Calculations on intermetallic Sr2AgAu in P21/m with DFT-r2SCAN yield a volume of the unit cell of 243.2 Å³ and a number of formula units Z of 2.
Calculations on Cu2Sb-type manganese aluminum germanide with DFT-PBEsol yield a unit cell volume of 86.24 Å³, a number of atoms in the cell of 6 and a volume per atom of 14.37 Å³.
With DFT (LDA), we obtain for AlGaNAs in P3m1 a unit-cell volume (Z = 1) of 63.42 Å³ and a volume per atom of 15.85 Å³.
With DFT-r2SCAN, we obtain for the potassium cobalt tungsten oxide K2Co2W2O9 in I4/mmm a volume of the conventional unit cell (Z = 2) of 379.5 Å³.
With EDIP (force field), we obtain for elemental silicon (Si) in Ia-3 a cell volume of 299.3 Å³, a number of atoms in the cell of 16 and a volume per atom of 18.71 Å³.
Calculations on Hf4VMoN4 in Cm with MACE-MPA-0 (machine-learned potential) yield a cell volume V (20 atoms) of 256.1 Å³ and a volume per atom of 12.81 Å³.
With DFT-PBEsol, we obtain for intermetallic ScAgCuZn in F-43m a volume of the unit cell (16 atoms) of 249.9 Å³.
With DFT-PBEsol, we obtain for ordered Mg0.75Cd0.25F2 in Pmmm a conventional cell volume of 145.5 Å³ and a number of atoms in the cell of 12.
Calculations on the lead gallium niobium oxide Pb2GaNbO6 in P4/mmm with BEEF-vdW yield a volume of the unit cell (Z = 1) of 131.1 Å³ and a volume per atom of 13.11 Å³.
With DFT-PBEsol, we obtain for La5Ag4Cu in P4/mmm a cell volume (10 atoms) of 256.8 Å³.
With TM, we obtain for the magnesium beryllium zinc sulfide MgBeZn2S4 in P3m1 (remark: doubtful: the cell isn't fully relaxed) a unit cell volume of 150.5 Å³, a number of formula units Z of 1 and a volume per atom of 18.81 Å³.
Calculations on Mg2Au2Sb in P4/mbm with DFT-r2SCAN yield a unit cell volume of 197.5 Å³, a number of formula units Z of 2 and a volume per atom of 19.75 Å³.
With r2SCAN+SOC, we obtain for the scandium zirconium titanium silicide ScZr4TiSi4 in P4/m a volume of the unit cell (Z = 1) of 182.4 Å³.
With r2SCAN+rVV10, we obtain for TaTi5Hf5CoCa4O28 in P1 a volume of the conventional unit cell of 512.6 Å³ and a number of formula units Z of 1.
With DFT-HSE06, we obtain for AgCu3Ni4Co4Al4 in Immm (remark: doubtful) a volume of the conventional unit cell (32 atoms) of 396.6 Å³.
Calculations on intermetallic V2MoCu in P4/mmm with HSE12s yield a volume of the conventional unit cell of 53.57 Å³ and a number of formula units Z of 1.
With DFT-PBE, we obtain for BaF2 in P21 a unit cell volume of 361.4 Å³ and a number of formula units Z of 6.
With DFT-PBEsol, we obtain for zinc tin diarsenide (ZnSnAs2) in P-4m2 a cell volume V (4 atoms) of 100.2 Å³ and a volume per atom of 25.05 Å³.
With r2SCAN+SOC, we obtain for monoclinic V6C5 in C2/m a unit cell volume (Z = 2) of 213.2 Å³.
With DFT-PBE, we obtain for Ga2ScB3N6 in P3m1 a unit-cell volume (Z = 1) of 110.2 Å³.
Calculations on intermetallic HoGa3 in P63/mmc with DFT-r2SCAN yield a volume of the conventional unit cell of 298.6 Å³ and a number of formula units Z of 4.
With DFT-r2SCAN, we obtain for intermetallic Zr6InAl in P4/mmm a cell volume V of 173.0 Å³, a number of formula units Z of 1 and a volume per atom of 21.62 Å³.
Calculations on intermetallic W3Ru in Pm-3n with MACE-MPA-0 (machine-learned potential) yield a unit-cell volume (Z = 2) of 120.8 Å³.
With r2SCAN+rVV10, we obtain for the lanthanum tin telluride La2SnTe3 in P-4m2 a volume of the unit cell (6 atoms) of 189.5 Å³.
Calculations on AlBaBO3F2 in P63/m with DFT-r2SCAN yield a volume of the conventional unit cell of 193.8 Å³ and a number of formula units Z of 2.
With r2SCAN+D3(BJ)-ATM, we obtain for the titanium nitride Ti3N in Cmmm a unit cell volume of 108.3 Å³ and a number of formula units Z of 2.
Calculations on the barium strontium zinc antimonide BaSrZnSb2 in Cmc21 with DFT-r2SCAN yield a unit cell volume (20 atoms) of 682.0 Å³ and a volume per atom of 34.10 Å³.
Calculations on RbTi2(PO4)3 in R-3c with revPBE+D3 yield a volume of the unit cell (hexagonal axes, Z = 6) of 1442 Å³.
With PET-OMat-S+D3(BJ) (machine-learned potential), we obtain for VNa3SSe3 in R3m a unit-cell volume (hexagonal axes, 24 atoms) of 978.6 Å³.
Calculations on NbRhAl5 in P4/mmm with SOGGA yield a volume of the unit cell of 111.3 Å³ and a number of formula units Z of 1.
Calculations on V3FeS4Cl4 in Cc with r2SCAN+D4 yield a volume of the conventional unit cell of 960.5 Å³, a number of formula units Z of 4 and a volume per atom of 20.01 Å³.
With DFT-PBEsol, we obtain for MnRu5Ga4 in P4/mmm a unit cell volume of 132.1 Å³ and a number of atoms in the cell of 10.